DFT results

Within PBE, In4SbP3 in P-43m is found to have a unit cell volume of 232.1 Å³, a number of atoms in the cell of 8 and a volume per atom of 29.01 Å³.

Within r2SCAN+rVV10, Ti5Si in #65 is found to have a unit cell volume (12 atoms) of 192.0 Å³.

tin monosulfide in #198 was studied in r2SCAN, where its cell volume equals 220.9 Å³ and its number of atoms in the cell equals 8.

SrHf2CoP4 in P21/m was studied in r2SCAN, where its volume of the unit cell (16 atoms) equals 301.6 Å³ and its volume per atom equals 18.85 Å³.

Tl2O6BrCl in #160 was studied in MACE-MPA-0 (machine-learned potential) (remark: doubtful: it relaxed to a cell whose proportions differ from the given one's by over 8%), where its cell volume (hexagonal axes) equals 601.2 Å³ and its number of formula units Z equals 3.

Within PBEsol, CaIrO3-type magnesium metagermanate is found to have a conventional cell volume (Z = 4) of 183.3 Å³.

Within r2SCAN, Al3Sc9N2 in #164 is found to have a unit-cell volume of 260.7 Å³ and a number of formula units Z of 1.

Within PBEsol, GaInCu2MgS5 in #8 is found to have a cell volume V (Z = 2) of 400.9 Å³.